Formula; Symmetry; Case; experiment; Theory; Result
betaII-lithium orthovanadate (120) surface; -; -; -; r2SCAN+rVV10; specific surface energy 0.68 J m⁻²
tetragonal lanthanum iridium indium telluride (LaIrIn₂Te); P4/mmm, No. 123; -; -; r2SCAN+rVV10; "interband ε2 at 3 eV 16; interband ε2 at 5 eV 9.1"
LaBiRuAlO6; R3; -; -; PBEsol+DMFT; "maximum dynamically screened moment of a d shell in the paramagnetic state 0.895 μ_B; largest instantaneous d-shell magnetic moment 1.366 μ_B"
Y2W2O7; I41/a; -; -; r2SCAN+U; "site magnetic moment (max.) 0.96 μ_B; Js 0.34 T; energy change from FM to the most stable non-FM ordering 1 meV per magnetic atom"
SrO(100) deposited on SnTe(100); -; -; -; r2SCAN+rVV10; "W_sep 0.579 J m⁻²; minimum atom–atom distance between film and substrate 2.07 Å; interfacial dipole -1.46 eV"
tetragonal titanium vanadium nitride (Ti₄VN₅); I4/m, No. 87; -; -; DFT-r2SCAN; volume per atom 9.4 Å^3/atom
tetragonal Mn-Ga compound MnGa₂; P4/mmm, No. 123; -; -; r2SCAN, harmonic; "max. phonon freq. (r2SCAN) 322 cm^-1; lowest cell-doubling phonon frequency (r2SCAN, negative if imaginary) 58 cm^-1; upper-to-lower edge frequency ratio of the lowest phonon band gap (r2SCAN, 1 if no gap) 1; r2SCAN harmonic volumetric specific heat at 298 K 2.371 MJ/(m³·K)"
orthorhombic barium praseodymium titanium oxide (BaPr₂Ti₃O₁₀); Cmcm, No. 63; -; -; DFT-r2SCAN; mean LO phonon frequency ωLO 59 meV
tetragonal Mg-Hf-Zr compound MgHf₄Zr₅; P4/mmm, No. 123; -; -; DFT-r2SCAN; "bandwidth of hyperbolic dispersion 0.00 eV; average interband ε₂ between 800 and 2500 nm 39"
LuCu2O4; C2/c; -; -; DFT-r2SCAN; me* 1.20 m₀
tetragonal Fe-Rh-Al compound FeRhAl₂ (100) surface; I4/mmm, No. 139; -; -; DFT-r2SCAN; work function φ 4.83 eV
monoclinic copper tin antimonide (CuSn₂Sb₃); Cc, No. 9; -; -; r2SCAN+rVV10; N(EF) including spin-orbit coupling 0.06 per eV per atom
orthorhombic ZnAlF₅·2H₂O; Imma, No. 74; -; -; r2SCAN+D4; bulk elastic modulus 77 GPa
hexagonal cesium graphite; P6₃/mmc, No. 194; -; CsC8 (phase not stated): formation enthalpy -84.5 kJ/mol (from graphite and excess metal); DFT-r2SCAN; formation energy -0.06 eV/atom
tetragonal V-Cr compound V₈Cr (101) surface; I4/mmm, No. 139; 8.4 Å film; -; DFT-r2SCAN; specific surface energy 2.88 J m⁻²
tulameenite (FePt₂Cu); -; -; -; DFT-r2SCAN; "Fermi-level DOS projected onto Fe 3d orbitals (per eV per Fe atom) 0.45; Fermi-level DOS projected onto Pt 5d orbitals (per eV per Pt atom) 0.16; Fermi-level DOS projected onto Cu 3d orbitals (per eV per Cu atom) 0.099"